{"compound": "Ni3Be2Zn", "space_group": "#123", "system": "spin-orbit: if heavy", "method": "DFT (r2SCAN)", "ρ(300 K) for 8 nm × 8 nm wire (r2SCAN, SOC-corrected where applicable) [micro-ohm cm]": 12.5}
{"compound": "Ti7B10N2", "space_group": "#187", "method": "DFT (r2SCAN)", "ρ(300 K) for 8 nm × 8 nm wire (r2SCAN, SOC-corrected where applicable) [micro-ohm cm]": 47.3, "τ_Drude (300 K, r2SCAN, SOC-corrected where applicable) [fs]": 22.2, "phonon-limited resistivity at 77 K from the Ziman formula (r2SCAN, including any spin-orbit correction) [micro-ohm cm]": 1.16, "unscreened plasma frequency (r2SCAN, spin-orbit corrected where applicable) [eV]": 2.92, "phonon-limited temperature coefficient of resistivity α (300 K) [% per K]": 0.487, "ρ_max/ρ_min over directions (r2SCAN, SOC-corrected where applicable)": 1.50}
{"compound": "Ca2ScO3", "space_group": "Immm", "method": "DFT (r2SCAN)", "ρ(300 K) for 8 nm × 8 nm wire (r2SCAN, SOC-corrected where applicable) [micro-ohm cm]": 38.5, "τ_Drude (300 K, r2SCAN, SOC-corrected where applicable) [fs]": 11.5, "phonon-limited resistivity at 77 K from the Ziman formula (r2SCAN, including any spin-orbit correction) [micro-ohm cm]": 1.28, "unscreened plasma frequency (r2SCAN, spin-orbit corrected where applicable) [eV]": 4.23, "relative increase in electron-phonon resistivity with temperature at 300 K in r²SCAN (spin-orbit correction included, if any) [% per K]": 0.442, "resistivity anisotropy ρ_max/ρ_min": 1.17}
{"compound": "Zr4CuGa", "space_group": "#97", "method": "DFT (r2SCAN)", "ρ(300 K) for 8 nm × 8 nm wire (r2SCAN, SOC-corrected where applicable) [micro-ohm cm]": 90.1, "τ_Drude (300 K, r2SCAN, SOC-corrected where applicable) [fs]": 8.2, "phonon contribution to the electrical resistivity at 77 K (Ziman formula) [micro-ohm cm]": 16.66, "unscreened plasma frequency (r2SCAN, spin-orbit corrected where applicable) [eV]": 2.48, "relative increase in electron-phonon resistivity with temperature at 300 K in r²SCAN (spin-orbit correction included, if any) [% per K]": 0.355, "ρ_max/ρ_min over directions (r2SCAN, SOC-corrected where applicable)": 1.54}